DFT results

GdV$_{0.125}$Al$_{0.875}$O$_{3}$ (Pnma, orthorhombic), random-alloy phase by r2SCAN+U → mean sizes of spin moments in atomic spheres (Gd) 6.86 μB, mean sizes of spin moments in atomic spheres (V) 1.46 μB
W$_{4}$SiTe$_{8}$ (F-43m, cubic) by r2SCAN+rVV10 → net magnetic moment 0.00 μB per atom
Pr$_{2}$Co$_{2}$SiC (Immm, orthorhombic) by r2SCAN → unscreened plasma energy of free electrons 1.84 eV, lowest plasmon 14.57 eV, sunlight absorbed by an opaque piece 48 %, daylight through a 10 nm film 30 %, mean interband ε2 from 800 to 2500 nm 35
NaTiS$_{2}$, thin (11-20)-oriented layer, ~10 Å thick, outermost Na replaced by Li by r2SCAN (remark: doubtful) → work function 4.22 eV
Ni6Ge2H (Fm-3m) by r2SCAN → absorption of a small sphere in water (400 to 700 nm) 20 μm²/μm³, absorption of a small sphere in water (700 to 1350 nm) 2.4 μm²/μm³
Gd$_{2}$Ni$_{2}$O$_{7}$ (Fd-3m, cubic) by r2SCAN → shear modulus 107 GPa, Young's modulus 272 GPa
Hf$_{2}$Nb$_{2}$Zn (I4/mmm, tetragonal) by r2SCAN → plasma energy 5.2 eV, root mean square Fermi speed 0.42 ×10⁶ m/s, coupling weighted logarithmic mean phonon energy 14 meV, coupling weighted root mean square phonon energy 16 meV, lambda times mean square phonon energy 230 meV², phonon energy below which half of lambda lies 16 meV
MgHfPd$_{2}$ (Fm-3m, cubic), +3% (111) biaxial strain, out-of-plane dimension fixed by PBEsol → calculated band gap 0.00 eV